DFT results

## tetragonal MgPdPtZn (space group I-4m2)
r2SCAN results
elastic constant (C11): 219 GPa
elastic constant (C12): 107 GPa
elastic constant (C13): 127 GPa
elastic constant (C33): 172 GPa
elastic constant (C44): 85.0 GPa
elastic constant (C66): 81.0 GPa

## Cu(001) deposited on scheelite-type SrMoO4(112)
r²SCAN+rVV10 with HSE06 band edges results
electron barrier: 0.86 eV

## rhombohedral AuIrS2 (space group R-3m)
PET-OMat-S (machine-learned potential) results
lowest optical phonon at the zone centre (negative if imaginary): 74.65 cm⁻¹

## SbPO4 (space group Pnma)
HSE06 results
computed band gap: 5.11 eV

## orthorhombic ordered CdTe0.5Se0.5 (space group Pmc21)
r²SCAN+rVV10 results
density: 5.70 g/cm³
energy above competing phases: 11 meV/atom
cohesive energy: 2.58 eV/atom

## monoclinic VMo2NbS8 (space group P2/m)
PBEsol results
formation energy: -0.78 eV/atom

## monoclinic ZnMnP2O7 (space group P21/c), 300 K
r²SCAN+U results
cubic forces at classical thermal displacements percent of harmonic: 13
four phonon percent of heat carrying phonons scattering: 14
tunnelling percent of conductivity: 20

## tetragonal ordered LaIr2As0.5P1.5 (space group P-4m2)
r2SCAN results
states at Fermi level with spin-orbit coupling: 0.49 per eV per atom

## trigonal ordered Hg0.25Zn0.75S0.75Te0.25 (space group P3m1)
PET-MAD-S 1.6+D3(BJ) (machine-learned potential) results
lowest optical phonon at the zone centre (negative if imaginary): 29.50 cm⁻¹

## orthorhombic BaGeO(TeO3)2 (space group Ama2)
r²SCAN+rVV10 results
net magnetic moment: 0.00 μB/atom

## tetragonal SrAu2ZnSn (space group I-4m2)
r2SCAN results
density of states within about 0.4 eV of the Fermi level: 0.426 states/eV per atom

## C14H18Cl2N2PdS2 (space group P21/c)
r²SCAN+rVV10 results
volume: 10.6 Å³/atom

## MgNb2O6 (space group Pbcn), F on O's site, site 8d at 0.08 0.12 0.59
HSE06 results
transition level above valence band (+1/0): 3.86 eV
transition level below conduction band (+1/0): 1.45 eV
transition level above valence band (0/-1): 4.20 eV
transition level below conduction band (0/-1): 1.11 eV

## tetragonal Mg5Pd3 (space group I4/mcm)
r2SCAN results
density: 5.20 g/cm³

## BaNi4O8 (space group P-3m1)
r²SCAN+U results
formation energy: -1.22 eV/atom

## orthorhombic Mo2WSi6 (space group C222)
PET-MAD-S 1.6 (machine-learned potential) results
lowest optical phonon at the zone centre (negative if imaginary): 167.6 cm⁻¹

## Sr3AgN (space group Pm-3m)
r²SCAN+rVV10 results
interband ε2 (0.5 eV): 33
interband ε2 (0.75 eV): 10
interband ε2 (1 eV): 5.6
interband ε2 (1.25 eV): 3.6
interband ε2 (1.5 eV): 2.8
interband ε2 (2 eV): 3.7

## monoclinic SrCrSeO6 (space group C2)
r2SCAN results
electrons per atom (filled shells, Cr 3d): 3.9
band centre from the valence band top (filled shells, Cr 3d): -2.88 eV
electrons per atom (filled shells, Se 4p): 1.4
band centre from the valence band top (filled shells, Se 4p): -7.04 eV
electrons per atom (filled shells, O 2p): 4.9
band centre from the valence band top (filled shells, O 2p): -3.34 eV

## orthorhombic K2PtSb2 (space group Cmcm), (100)-oriented surface, 6.9 Å thick film
PBEsol results
surface electron affinity: 1.93 eV

## cubic PdPtAuZn (space group F-43m)
r2SCAN results
plasma frequency: 5.91 eV
rms Fermi velocity: 8.56 ×10⁵ m/s
resistivity times mean free path: 13.1 ×10⁻¹⁶ Ω m²

## Ti4Si3Ge (space group P2/m), +4.5% uniaxial strain along [100]
WC results
remark: doubtful
energy relative to the unstrained cell: 9.907 meV/atom

## MgRuPtIn (space group P4/mmm)
vdW-DF-cx results
remark: doubtful: it includes the strain energy of another functional's geometry
formation energy: -0.24 eV/atom

## orthorhombic Ta3N5 (space group Cmcm), Ta self-interstitial (Ta_i)
HSE06 results
transition level above valence band (+5/+4): 1.58 eV
transition level below conduction band (+5/+4): 0.66 eV
transition level above valence band (+4/+3): 1.81 eV
transition level below conduction band (+4/+3): 0.42 eV
transition level above valence band (+3/+1): 2.00 eV
transition level below conduction band (+3/+1): 0.24 eV

## C12H12AgNO3S (space group P21)
r²SCAN+rVV10 results
field gradient Vzz (Ag): -14.7 ×10²¹ V/m²
field gradient's asymmetry (Ag): 0.24
field gradient Vzz (N): -6.66 ×10²¹ V/m²
field gradient's asymmetry (N): 0.24
quadrupole coupling size (N): 3.29 MHz
highest NQR line (N): 2.66 MHz